Computed values

r²SCAN shifted to the HSE06 gap predicts that tetragonal Sr<sub>2</sub>CuCrO<sub>3</sub>S (P4/nmm, No. 129) has a refractive index extrapolated to infinite wavelength of 2.23, a high-frequency relative permittivity of 4.96, a 589 nm refractive index of 2.32, a long-wavelength birefringence of 0.014, an optical anisotropy Δn (589 nm) of 0.015 and an Abbe number of 16.

r²SCAN+rVV10 shifted to the HSE06 gap predicts that orthorhombic Rb<sub>3</sub>VO<sub>2</sub>S<sub>2</sub> (Fmm2, No. 42) has a refractive index extrapolated to infinite wavelength of 1.90, a high-frequency relative permittivity of 3.59, a 589 nm refractive index of 1.98, a long-wavelength birefringence of 0.150, an optical anisotropy Δn (589 nm) of 0.230 and an Abbe number of 13.

As measured, NbO2 (I41/a) has an electronic permittivity of 7.2 (low-temperature phase (distorted rutile), in the basal plane, 298 K, IR reflectance oscillator fit). r²SCAN shifted to the HSE06 gap gives body-centered tetragonal niobium dioxide (I4<sub>1</sub>/a, No. 88) a refractive index extrapolated to infinite wavelength of 2.89, a high-frequency relative permittivity of 8.37, a 589 nm refractive index of 2.82, a long-wavelength birefringence of 0.283, an optical anisotropy Δn (589 nm) of 0.666 and an E<sub>onset</sub> (direct absorption, α = 1/μm) of 1.71 eV.

r²SCAN+rVV10 shifted to the HSE06 gap predicts that Sc2GeI2 (R-3m) has a refractive index extrapolated to infinite wavelength of 3.41, a high-frequency relative permittivity of 11.6, a 589 nm refractive index of 2.35, a long-wavelength birefringence of 0.669, an optical anisotropy Δn (589 nm) of 1.791 and an E<sub>onset</sub> (direct absorption, α = 1/μm) of 1.18 eV.